Computed values

CsInP in C2/m, No. 12 | r2SCAN+rVV10 shifted to the HSE06 gap | refractive index in the long-wavelength limit: 2.85 | electronic part of the relative permittivity (εel): 8.10 | refractive index at 589 nm: 3.56 | Δn(λ → ∞): 0.416 | birefringence (λ = 589 nm): 0.886 | photon energy at which the direct absorption coefficient reaches 1 μm⁻¹: 1.75 eV
SrAlAs in Pnma | r2SCAN+rVV10 | L*: 70 | CIE a*: -1 | b*: -2 | C* (CIELAB color): 2
amorphous Hf59Zr41 oxide | r2SCAN with HSE06's shift (remark: a learned potential made the glass) | calculated Eg (Tauc): 5.221 eV | refractive index at 633 nm: 2.133
Y6WO12 in R-3, No. 148 | DFT-r2SCAN | number of electrons in occupied 4d states per Y atom: 1.2 | Y 4d-band center vs. VBM (occupied states): -2.18 eV | number of electrons in occupied 5d states per W atom: 3.0 | W 5d-band center vs. VBM (occupied states): -4.33 eV | number of electrons in occupied 2p states per O atom: 4.9 | O 2p-band center vs. VBM (occupied states): -1.77 eV
Sc3AsS2 in Immm, No. 71 | DFT-r2SCAN | net magnetic moment μ: 0.0 Bohr magnetons per atom
V2IrPt8 in C2/m, No. 12 | DFT-r2SCAN | ΔEf: -0.3 eV per atom
Pt5Zn in C2/m | DFT-r2SCAN | plasma energy ħω_p: 5.82 eV | root-mean-square Fermi velocity: 4.59 ×10⁵ m/s | ρ·λ: 7.82 ×10⁻¹⁶ Ω m² | ωp,min: 4.25 eV | ħω_p (max): 7.07 eV | resistivity–mean free path product along the best axis: 5.42 ×10⁻¹⁶ Ω m²
cubic diamond (carbon), under +3.38% shear between [001] and [110] | GFN1-xTB (tight binding) | E_strained − E_unstrained: 11.78 meV atom⁻¹ | shear stress τ: 20.05 GPa
CaCoSn3 in I4mm | DFT-r2SCAN | imaginary dielectric function ε2 (interband only) at 3 eV: 15 | imaginary dielectric function ε2 (interband only) at 5 eV: 7.5
K2CaThF8 in I-4m2 | DFT-r2SCAN | electron effective mass: 9.40 m_e
PbMgSe2 in Amm2, No. 38 | rev-vdW-DF2 | electron effective mass: 0.38 m_e
Y2Zr4C5ClF in R3m, No. 160 | r2SCAN+rVV10 | shear modulus μ: 73 GPa | modulus of elasticity: 178 GPa
LaNi2SnAs in P4/nmm, No. 129 | DFT-r2SCAN | spectral extent of optical hyperbolicity: 0.00 eV | average interband ε₂ between 800 and 2500 nm: 29
CuSiB6 in Cmce | DFT-r2SCAN | D_calc: 3.65 g/cm³ | decomposition energy ΔEd (compound minus competing phases): 53 meV atom⁻¹ | cohesive energy (E_coh): 5.67 eV per atom
Sm6Ni15As10 in P63/m | r2SCAN+rVV10, from the Fermi surface | mean plasma energy ħω_p: 1.83 eV
TiCo6As4 in P-6m2, No. 187 | DFT-r2SCAN | Ti 3d projected DOS at the Fermi level (states/eV per Ti atom): 1.07 | Co 3d projected DOS at the Fermi level (states/eV per Co atom): 0.45 | As 4s projected DOS at the Fermi level (states/eV per As atom): 0.013 | As 4p projected DOS at the Fermi level (states/eV per As atom): 0.12
LiBaNdS3 in Pnma, No. 62 | r2SCAN+rVV10 | electron DOS effective mass: 0.52 m_e | effective density of states for electrons at room temperature: 9.5e+18 cm⁻³ | energy difference between the first and second conduction bands: 0.52 eV | hole effective mass mp*: 1.4 m_e | effective hole mass for density of states calculations: 2.3 m_e | valence-band effective DOS at room temperature: 8.6e+19 cm⁻³
Ti3GeN in Cmcm, No. 63 | DFT-r2SCAN | intrinsic resistivity at 300 K: 31 μΩ cm
cadmium(II) oxide in P3m1, No. 156 | DFT-r2SCAN | ratio of bulk modulus to shear modulus: 6.57 | longitudinal wave velocity: 4.44 km/s | transverse elastic wave velocity vt: 1.58 km/s | average sound velocity: 1.79 km/s | Debye temperature (ΘD): 211 K | minimal lattice thermal conductivity (k_min): 0.66 W/m-K [expt.: CdO (cubic, Fm-3m): Debye temperature = 415 K]
PbInGaF6 in P312 | r2SCAN shifted to the HSE06 gap | real part of the refractive index at 589 nm with the electric field perpendicular to c: 1.75 | index of refraction along c at a wavelength of 589 nm: 1.72
YMgPt2Si2 in P-3m1, No. 164 | DFT-r2SCAN | atomic volume: 17 Å³ per atom
MgCd4S5 in I-4, No. 82, nitrogen incorporated on the sulfur sublattice (N_S), 8g site at (0.1, 0.81, 0.76) | r2SCAN+rVV10 with HSE06 band edges (remark: further charges may be stable) | unpaired electron count at charge +2: 1 | unpaired electron count at charge 0: 1 | unpaired electron count at charge -1: 0.00
MgAu2Ga in P6_3/mmc, No. 194 | optB86b-vdW | density of states within about 0.4 eV of the Fermi energy: 0.220 states/eV per atom
Pt(111) on Sr-ended SrHfO3(101) (orthorhombic perovskite structure) | r2SCAN+rVV10 | interfacial spacing d: 2.48 Å
C4H10ClNO2 in P2_1/c, No. 14 | r2SCAN+rVV10 | calculated bandgap: 5.1 eV
In7As2Sb5 in R3m, No. 160 | revPBE0 | calculated Eg (direct): 0.396 eV
VGaAl2 in I4/mmm, No. 139 | r2SCAN+rVV10 | D_calc: 5.06 g/cm³ | decomposition energy ΔEd (compound minus competing phases): -1 meV atom⁻¹ | cohesive energy (E_coh): 4.18 eV per atom | N(EF): 0.13 per eV per atom
Mg3Y3ZnSi2 in P-62m | DFT-HSE06 (remark: doubtful: it includes the strain energy of another functional's geometry) | ΔEf: -0.6 eV per atom
Cd(0001) deposited on C54-structured TiSi2(010) | r2SCAN+rVV10 | work of separation: 1.48 J m-2 | adhesion work (no more than twice the surface energy of the metal): 0.92 J m-2 | contact angle: 0 deg | interfacial spacing d: 2.02 Å
TaOsSb in F-43m, No. 216 | DFT-HSE06 | calculated smallest direct gap: 2.35 eV | calculated band gap including spin-orbit coupling: 1.15 eV | calculated smallest same-k valence-to-conduction gap with SOC: 2.25 eV
GdPS in Pnma, at 300 K | DFT-r2SCAN | median phonon group velocity (heat-carrying modes, κ_max direction): 2.0 km/s | median phonon lifetime (heat-carrying modes, κ_max direction): 13 ps
Sr2VWO6 in Fm-3m, No. 225 | DFT-r2SCAN | atomic volume: 12 Å³ per atom